First-principles data

Task: estimate the r2SCAN+U shifted to the HSE06 gap result for HgFeHF6 in P1.
Answer: refractive index at long wavelengths 1.60, electronic permittivity 2.57, refractive index at 589 nm 1.63, birefringence at long wavelengths 0.055, birefringence at 589 nm 0.061 and Abbe number 35